First-principles data

## Y6In2GaP3 [C2/m]
PBEsol results
conventional cell volume: 591.2 Å³
number of formula units Z: 2
volume per atom: 24.63 Å³